C1 Hf1 Sn1 Zr1 (No. 164) by r²SCAN -> energy above the ground-state hull 10 meV atom⁻¹, cohesive energy of the solid 6.59 eV per atom, Fermi-level density of states 0.39 per eV per atom, bare linear specific-heat coefficient γb 3.64 mJ/(mol K²), density 9.40 g/cm³, formation energy per atom including spin-orbit coupling -0.856 eV per atom
Ba2 In5 Mg3 (No. 115) by r²SCAN -> energy above the ground-state hull 94 meV atom⁻¹, cohesive energy of the solid 2.49 eV per atom, Fermi-level density of states 0.45 per eV per atom, bare linear specific-heat coefficient γb 10.5 mJ/(mol K²), density 5.08 g/cm³
VW2Cr (Fm-3m) by r²SCAN -> energy above the ground-state hull 92 meV atom⁻¹, cohesive energy of the solid 6.00 eV per atom, Fermi-level density of states 0.48 per eV per atom, bare linear specific-heat coefficient γb 4.52 mJ/(mol K²), density 13.95 g/cm³, formation energy per atom including spin-orbit coupling 0.027 eV per atom
C4 Fe1 Tm2 (No. 72) by r²SCAN -> energy above the ground-state hull 0.0 meV atom⁻¹, Fermi-level density of states 0.02 per eV per atom, bare linear specific-heat coefficient γb 0.35 mJ/(mol K²), density 8.55 g/cm³, M_tot (excl. 4f) 0.00 μB per formula unit
Au2 Mg4 Sr1 (No. 136) by r²SCAN -> energy above the ground-state hull 0.0 meV atom⁻¹, cohesive energy of the solid 2.75 eV per atom, Fermi-level density of states 0.39 per eV per atom, bare linear specific-heat coefficient γb 6.44 mJ/(mol K²), density 6.01 g/cm³, formation energy per atom including spin-orbit coupling -0.550 eV per atom
Cu1 Rh2 W1 (No. 59) by r²SCAN -> energy above the ground-state hull 40 meV atom⁻¹, cohesive energy of the solid 5.84 eV per atom, Fermi-level density of states 0.42 per eV per atom, bare linear specific-heat coefficient γb 3.92 mJ/(mol K²), density 13.82 g/cm³, formation energy per atom including spin-orbit coupling -0.152 eV per atom
Ga1 Sc1 Y1 (No. 189) by r²SCAN -> energy above the ground-state hull 0.0 meV atom⁻¹, cohesive energy of the solid 4.23 eV per atom, Fermi-level density of states 0.53 per eV per atom, bare linear specific-heat coefficient γb 3.75 mJ/(mol K²), density 4.71 g/cm³
In5 La2 Mg1 (No. 139) by r²SCAN -> energy above the ground-state hull 24 meV atom⁻¹, cohesive energy of the solid 3.24 eV per atom, Fermi-level density of states 0.48 per eV per atom, bare linear specific-heat coefficient γb 9.04 mJ/(mol K²), density 6.77 g/cm³
Au1 Pd1 Rh1 V1 (No. 99) by r²SCAN -> energy above the ground-state hull 48 meV atom⁻¹, cohesive energy of the solid 4.65 eV per atom, Fermi-level density of states 0.67 per eV per atom, bare linear specific-heat coefficient γb 6.32 mJ/(mol K²), density 12.67 g/cm³, formation energy per atom including spin-orbit coupling -0.246 eV per atom
Ga1 Pt6 Sc1 (No. 123) by r²SCAN -> energy above the ground-state hull 0.0 meV atom⁻¹, cohesive energy of the solid 5.92 eV per atom, Fermi-level density of states 0.66 per eV per atom, bare linear specific-heat coefficient γb 12.48 mJ/(mol K²), density 17.39 g/cm³, formation energy per atom including spin-orbit coupling -0.766 eV per atom
ZrFeC (P-62m) by r²SCAN -> energy above the ground-state hull 423 meV atom⁻¹, cohesive energy of the solid 6.23 eV per atom, Fermi-level density of states 0.36 per eV per atom, bare linear specific-heat coefficient γb 2.52 mJ/(mol K²), density 7.62 g/cm³
In1 Rh2 Te1 (No. 14) by r²SCAN -> energy above the ground-state hull 43 meV atom⁻¹, cohesive energy of the solid 4.30 eV per atom, Fermi-level density of states 0.30 per eV per atom, bare linear specific-heat coefficient γb 2.80 mJ/(mol K²), density 9.85 g/cm³, formation energy per atom including spin-orbit coupling -0.404 eV per atom
Ni5CrO4(BO3)2 (Pmc21) by r2SCAN+U -> energy above the ground-state hull 0.0 meV atom⁻¹, Fermi-level density of states 0.03 per eV per atom, bare linear specific-heat coefficient γb 1.4 mJ/(mol K²), density 5.29 g/cm³
Ca1 Cu2 Zn2 (No. 139) by r²SCAN -> energy above the ground-state hull 63 meV atom⁻¹, cohesive energy of the solid 2.72 eV per atom, Fermi-level density of states 0.44 per eV per atom, bare linear specific-heat coefficient γb 5.20 mJ/(mol K²), density 5.69 g/cm³
Co1 Gd3 Ge2 (No. 62) by r²SCAN -> energy above the ground-state hull 9 meV atom⁻¹, cohesive energy of the solid 4.83 eV per atom, Fermi-level density of states 0.40 per eV per atom, bare linear specific-heat coefficient γb 5.70 mJ/(mol K²), density 8.16 g/cm³
Pt3BBi (C2/m) by r²SCAN -> energy above the ground-state hull 74 meV atom⁻¹, cohesive energy of the solid 5.31 eV per atom, Fermi-level density of states 0.43 per eV per atom, bare linear specific-heat coefficient γb 5.05 mJ/(mol K²), density 16.34 g/cm³, formation energy per atom including spin-orbit coupling -0.133 eV per atom
Ti8VSi2 (C2/m) by r²SCAN -> energy above the ground-state hull 103 meV atom⁻¹, cohesive energy of the solid 4.97 eV per atom, Fermi-level density of states 0.89 per eV per atom, bare linear specific-heat coefficient γb 23.1 mJ/(mol K²), density 4.56 g/cm³
Cr3 Ge1 N1 (No. 113) by r²SCAN -> energy above the ground-state hull 33 meV atom⁻¹, cohesive energy of the solid 4.14 eV per atom, Fermi-level density of states 0.47 per eV per atom, bare linear specific-heat coefficient γb 5.55 mJ/(mol K²), density 6.41 g/cm³
SrNiZn11 (C2/m) by r²SCAN -> energy above the ground-state hull 67 meV atom⁻¹, cohesive energy of the solid 1.91 eV per atom, Fermi-level density of states 0.39 per eV per atom, bare linear specific-heat coefficient γb 12.0 mJ/(mol K²), density 7.17 g/cm³
Cu1 Pd2 Zr1 (No. 59) by r²SCAN -> energy above the ground-state hull 24 meV atom⁻¹, cohesive energy of the solid 5.06 eV per atom, Fermi-level density of states 0.37 per eV per atom, bare linear specific-heat coefficient γb 3.52 mJ/(mol K²), density 9.82 g/cm³
Mn3 Mo13 (No. 38) by r²SCAN -> energy above the ground-state hull 72 meV atom⁻¹, cohesive energy of the solid 5.11 eV per atom, Fermi-level density of states 0.68 per eV per atom, bare linear specific-heat coefficient γb 25.6 mJ/(mol K²), density 9.58 g/cm³
Au1 Ca1 Pd1 Si2 (No. 119) by r²SCAN -> energy above the ground-state hull 0.0 meV atom⁻¹, cohesive energy of the solid 4.45 eV per atom, Fermi-level density of states 0.39 per eV per atom, bare linear specific-heat coefficient γb 4.60 mJ/(mol K²), density 7.35 g/cm³, formation energy per atom including spin-orbit coupling -0.675 eV per atom
Se4 Ta1 Zr1 (No. 10) by r2SCAN+rVV10 -> energy above the ground-state hull 38 meV atom⁻¹, cohesive energy of the solid 5.40 eV per atom, Fermi-level density of states 0.35 per eV per atom, bare linear specific-heat coefficient γb 5.04 mJ/(mol K²), density 6.88 g/cm³, formation energy per atom including spin-orbit coupling -1.214 eV per atom
Ge1 Mg4 Pt2 Si1 (No. 187) by r²SCAN -> energy above the ground-state hull 42 meV atom⁻¹, cohesive energy of the solid 3.97 eV per atom, Fermi-level density of states 0.20 per eV per atom, bare linear specific-heat coefficient γb 3.68 mJ/(mol K²), density 7.09 g/cm³, formation energy per atom including spin-orbit coupling -0.623 eV per atom